Task: estimate the DFT-r2SCAN result for TaWMo2P4 (Pmm2).
Answer: unit cell volume (8 atoms) 118.2 Å³

Q: What does r²SCAN+rVV10 give for PdTe2 (P-3m1)?
A: The volume of the unit cell (Z = 1) is 73.81 Å³ and the volume per atom is 24.60 Å³.

Task: estimate the rigid-ion Morse (force field) result for BaSrZr2O6 (Amm2) (remark: doubtful).
Answer: cell volume V 291.6 Å³ and number of formula units Z 2

Q: What does DFT-r2SCAN give for Y2SnSe (R-3m)?
A: The unit-cell volume (hexagonal axes, Z = 3) is 328.3 Å³ and the volume per atom is 27.36 Å³.

Task: estimate the DFT (LDA) result for Ga4P (P-43m).
Answer: unit-cell volume (Z = 1) 97.09 Å³ and volume per atom 19.42 Å³

Q: What does PET-OMat-S (machine-learned potential) give for CuZnNI (R3m)?
A: The unit cell volume (hexagonal axes) is 206.8 Å³ and the number of formula units Z is 3.

Q: What does DFT-PBEsol give for Ti4Nb4C5 (Cm)?
A: The volume of the unit cell (26 atoms) is 326.0 Å³.

Q: What does HSE06+D3 give for Ag3CuTeS (P1)?
A: The unit-cell volume (Z = 4) is 474.7 Å³ and the volume per atom is 19.78 Å³.

Task: estimate the DFT-PBEsol result for SrMg2Bi2 (P-3m1).
Answer: unit cell volume (Z = 1) 156.7 Å³

Task: estimate the DFT-PBEsol result for HfTaMoBi (I4/mmm).
Answer: volume of the unit cell 344.8 Å³, number of formula units Z 4 and volume per atom 21.55 Å³

Task: estimate the rVV10 result for BiP3O4F4 (P1).
Answer: volume of the unit cell (Z = 1) 188.5 Å³

Q: What does mBEEF give for Co4AgIr (P4/mmm)?
A: The conventional cell volume (6 atoms) is 76.30 Å³ and the volume per atom is 12.72 Å³.

Task: estimate the DFT-HSE06 result for MgPt4Ni4 (I4/mmm) (remark: doubtful).
Answer: unit cell volume (Z = 2) 247.6 Å³

Task: estimate the TM result for TaFe4Au (F-43m).
Answer: volume of the unit cell (Z = 4) 304.1 Å³

Q: What does DFT-PBE give for Cs2Tl7I9 (C2/m)?
A: The volume of the unit cell is 2729 Å³, the number of formula units Z is 2 and the volume per atom is 75.81 Å³.

Task: estimate the SCAN+rVV10 result for Y2Ir2In (Immm).
Answer: volume of the unit cell (Z = 2) 210.3 Å³

Task: estimate the PET-OMat-S (machine-learned potential) result for GaAl2As3 (I-4m2).
Answer: unit-cell volume 283.6 Å³ and number of atoms in the cell 12

Task: estimate the rev-vdW-DF2 result for PbSnI4 (C2/m).
Answer: unit-cell volume 506.5 Å³, number of atoms in the cell 12 and volume per atom 42.20 Å³

Task: estimate the r²SCAN+rVV10 result for PtIn2Br6 (Fm-3m).
Answer: volume of the conventional unit cell (36 atoms) 1050 Å³ and volume per atom 29.18 Å³

Q: What does DFT-PBEsol give for GaAl5Sb3As3 (P3m1)?
A: The unit cell volume is 312.5 Å³, the number of atoms in the cell is 12 and the volume per atom is 26.04 Å³.

Task: estimate the r²SCAN+D4 result for MgF2 (P-3m1).
Answer: cell volume V 34.78 Å³ and number of atoms in the cell 3

Q: What does DFT-PBEsol give for ZrNi6Ge3Si3 (P-6m2)?
A: The volume of the conventional unit cell is 163.9 Å³ and the number of formula units Z is 1.

Task: estimate the DFT-PBEsol result for CaSrNF (R3m).
Answer: unit cell volume (hexagonal axes) 208.0 Å³, number of formula units Z 3 and volume per atom 17.33 Å³

Task: estimate the r²SCAN+U result for CaMn4Fe3O12 (Im-3).
Answer: unit cell volume (40 atoms) 396.8 Å³